| formula | space group | theory | formation energy [eV/atom] |
|---|---|---|---|
| Ti₄MnCo₅ | #123 | r²SCAN | -0.39 |